First-principles data

| crystal | symmetry | functional | result |
|---|---|---|---|
| Sn₃Ge₈Si | No. 156 | r²SCAN | volume of the conventional unit cell (12 atoms) 306.1 Å³ |
| K₂P₄O₁₁ | No. 43 | r²SCAN | conventional cell volume 2211 Å³; number of atoms in the cell 136 |